Crystal & Method & Result \\
\hline
tetragonal titanium aluminide (101)/orthorhombic inverse perovskite Sr3SiO (100) stack & r2SCAN+rVV10 & shortest distance across 3.02 Å; interface dipole 2.20 eV \\
monoclinic Lu2WO6 (001)/cubic aluminum antimonide (110) stack & r2SCAN+rVV10 & shortest distance across 1.73 Å; interface dipole -1.36 eV \\
cubic Laves phase ZrW2 (100)/tetragonal barium molybdate (001) stack & r2SCAN+rVV10 & shortest distance across 2.05 Å; interface dipole 0.33 eV \\
cubic LaPd3 (100)/rhombohedral cesium oxide (0001) stack & r2SCAN+rVV10 & shortest distance across 3.13 Å; interface dipole 3.18 eV \\
hexagonal titanium (10-11)/trigonal MgO2H2 (0001) stack & r2SCAN+rVV10 & shortest distance across 2.10 Å; interface dipole 3.85 eV \\
skutterudite iridium triantimonide (110)/cubic boron phosphide (110) stack & r2SCAN+rVV10 & shortest distance across 2.19 Å \\
orthorhombic CaAg (001)/tetragonal praseodymium oxyiodide (001) stack & r2SCAN+rVV10 & shortest distance across 3.35 Å; interface dipole 0.18 eV \\
C2/m Ni3Sn4(100) on Pmmn Ag3Sn(100) & r2SCAN+rVV10 & shortest distance across 2.48 Å \\
NaCl-type holmium monosulfide (100)/cotunnite-type barium hydride (100) stack & r2SCAN+rVV10 & shortest distance across 2.09 Å; interface dipole 0.14 eV \\
hexagonal AuSn (10-10)/tetragonal Sr3Ti2O7 (001) stack & r2SCAN+rVV10 & shortest distance across 2.10 Å; interface dipole 2.64 eV \\
bct indium (110)/orthorhombic bismuth oxysulfide (021) stack & r2SCAN+rVV10 & shortest distance across 2.26 Å \\
rutile-type iridium oxide (110)/cubic potassium zinc fluoride (100) stack & r2SCAN+rVV10 & shortest distance across 1.92 Å; interface dipole 0.905 eV \\
Cmcm VB(001) on P63/mmc MoS2(0001) & r2SCAN+rVV10 & shortest distance across 2.37 Å; interface dipole -0.676 eV \\
monoclinic niobium ditelluride (10-1)/cubic lanthanum hafnate (110) stack & r2SCAN+rVV10 & shortest distance across 1.86 Å; interface dipole 1.26 eV \\
face-centered cubic silver (111)/half-Heusler TmNiSb (110) stack & r2SCAN+rVV10 & shortest distance across 2.64 Å; interface dipole 0.724 eV \\
tetragonal Sr4P2O (101)/trigonal silica (10-10) stack, fit 3 & r2SCAN+rVV10 & shortest distance across 1.60 Å \\
rhombohedral diyttrium carbide (0001)/trigonal selenium (10-10) stack & r2SCAN+rVV10 & shortest distance across 2.67 Å; interface dipole -0.930 eV \\
silica (100) [I-42d]/anti-K2NiF4-type Ca4Bi2O (001) stack, fit 2 & r2SCAN+rVV10 & shortest distance across 2.04 Å \\
face-centered cubic silver (111)/hafnium oxide (011) [Pbca] stack & r2SCAN+rVV10 & shortest distance across 2.29 Å; interface dipole 0.46 eV \\